P-type carriers in tetragonal GeO3Ti (I4/m, tetragonal) was studied in HSE06 with spin–orbit coupling, where its Seebeck coefficient at 900 K and a carrier concentration of 1e+18 cm⁻³ equals 736 μV/K, its Seebeck coefficient at 900 K and a carrier concentration of 1e+19 cm⁻³ equals 538 μV/K, its Seebeck coefficient at 900 K and a carrier concentration of 1e+20 cm⁻³ equals 345 μV/K and its Seebeck coefficient at 900 K and a carrier concentration of 1e+21 cm⁻³ equals 180 μV/K.